DFT results

Pt₂SnTb (P6₃/mmc, #194), (10-10) face, half a layer of Sn termination above TbPt₂ by r2SCAN → outer atoms move out from slab middle (Sn) 0.04 Å
Fe₄SnTi (F-43m, #216), (110) face, half a layer of Fe termination above TiFe₂Sn by r2SCAN → outer atoms move out from slab middle (Fe) -0.09 Å
InTe-II, (100) face, InTe termination above InTe by r2SCAN+rVV10 → outer atoms move out from slab middle (In) -0.01 Å, outer atoms move out from slab middle (Te) 0.25 Å
RbS₂Tm (R-3m, #166), (10-11) face, half a layer of Rb termination above S by r2SCAN+rVV10 → outer atoms move out from slab middle (Rb) 0.30 Å